compound & symmetry & functional & result \\
\hline
BeMoO4 & P3121 & r²SCAN & highest Γ-point phonon frequency without LO–TO splitting 1027 1/cm; frequency of the most intense Raman mode in the 700–1400 cm⁻¹ range 1008 1/cm; Raman efficiency of the most intense line between 700 and 1400 cm⁻¹ 298.4 10⁻⁹ per cm and steradian; area of the dominant Raman band in the 700–1400 cm⁻¹ window normalised to the whole-spectrum area 46 %; total Raman dS/dΩ (non-LO modes, 700–1400 cm⁻¹) 389.2 10⁻⁹ per cm and steradian \\
CoTh₂B₁₀ & #55 & r²SCAN & highest Γ-point phonon frequency without LO–TO splitting 1176 1/cm; lowest optical phonon frequency 84 1/cm; rms vibrational wavenumber 609 1/cm \\